First-principles data

With r2SCAN+rVV10, we obtain for hexagonal Ru<sub>7</sub>B<sub>3</sub> (10-10) on a SiO<sub>2</sub> (100) (I-42d) substrate a shortest nearest-neighbour distance across the interface of 1.41 angstrom.